DFT results

| formula | space group | case | functional | remark | result |
|---|---|---|---|---|---|
| Fe5Pt4 | I4/mmm | (301) surface | r²SCAN | - | E_vac − E_F 4.94 eV |
| CrB-type VB | - | -2.4% strain along [010], no Poisson relaxation | LAK | - | density of states N(E) averaged over approximately E_F ± 0.2 eV 0.278 states/eV per atom; average electron speed at the Fermi level 4.030 10⁵ m/s; energy difference ΔE with respect to the unstrained lattice 12.37 meV/atom; uniaxial stress σ (positive in tension) -17.84 GPa |
| Sn2IrY3 | Pnma | - | r²SCAN | - | saturation magnetisation μ_0M_s 0.016 T; spin polarization at the Fermi level 19 % |
| TbSF | P4/nmm | mobile electrons | r²SCAN + SOC | - | (PF/τ)_max (300 K) 3.1 ×10¹⁰ W/(m K² s); (PF/τ)_max (600 K) 8.7 ×10¹⁰ W/(m K² s); (PF/τ)_max (900 K) 16 ×10¹⁰ W/(m K² s) |
| Ba3Ge2Si2 | C2/m | - | r²SCAN | - | λ at the reflectance dip 460 nm; reflectance at the dip minimum 32 % |
| K3La(PO4)2 | P21/m | - | r²SCAN | - | V/N 14.6 Å³/atom |
| La2Y3Ru2 | C2/m | - | r²SCAN | - | La 5d contribution to N(E_F) in states per eV per La atom 0.79; La 4f contribution to N(E_F) in states per eV per La atom 0.070; Y 4d contribution to N(E_F) in states per eV per Y atom 0.67; Ru 4d contribution to N(E_F) in states per eV per Ru atom 0.27 |
| Re2VNb | Fm-3m | - | r²SCAN | - | density of states N(E) averaged over approximately E_F ± 0.2 eV 0.338 states/eV per atom; average electron speed at the Fermi level 4.065 10⁵ m/s; isotropically averaged Drude plasma energy 3.972 eV; directionally averaged resistivity–mean free path product 19.59 10⁻¹⁶ Ω m² |
| MgAgYF6 | P42nm | - | r²SCAN | - | ΔH_f -3.44 eV per atom |
| LuCaNa2F8 | I-4m2 | - | r²SCAN | - | V_zz(Ca) -0.58 ×10²¹ V/m²; calcium electric field gradient (EFG) asymmetry parameter 0.00; magnitude of the Ca quadrupole coupling constant 0.572 MHz; highest nuclear quadrupole resonance frequency of calcium 0.123 MHz; V_zz(Lu) -1.00 ×10²¹ V/m²; lutetium electric field gradient (EFG) asymmetry parameter 0.00 |
| I4/mmm MoSi2(001) on I4/mmm Ca4P2O(001) | - | - | r²SCAN+rVV10 with HSE06 band edges | this method failed a lab check: a barrier's change between two metals on one substrate | E_c − E_F at the interface 0.35 eV; E_F − E_v at the interface 1.68 eV |
| Hf4AsSnN2 | P-6m2 | - | r²SCAN+rVV10 | - | V/N 15.8 Å³/atom |
| Nb2P3O12 | C2/c | - | r²SCAN | - | Drude plasma frequency 0.56 eV; root-mean-square Fermi velocity 1.06 ×10⁵ m/s; λ × ρ_0 186 ×10⁻¹⁶ Ω m²; lowest free-carrier plasma energy 0.18 eV; ω_p,max 0.88 eV; resistivity–mean free path product along the best axis 79.5 ×10⁻¹⁶ Ω m² |
| MoW2Se6 | P3m1 | - | r²SCAN and r²SCAN+rVV10 | signs depend on the cell's orientation | r33^el -0.12 pm/V; r51^el 0.04 pm/V; r13^el 0.01 pm/V; r22^el -0.03 pm/V |
| CoTiNbO6 | P42nm | - | r²SCAN+U shifted to the HSE06 gap | - | refractive index in the long-wavelength limit 2.47; high-frequency relative permittivity 6.08; real refractive index (589 nm) 2.60; long-wavelength Δn 0.167; Δn(589 nm) 0.188; energy at which direct absorption first reaches 1 per micrometre 3.22 eV |
| Ti8C5 (0001)/Bi2Se3 (0001) junction | - | - | r²SCAN+rVV10 | this method failed a lab check: work of separation | interface separation energy 3.02 J m-2 |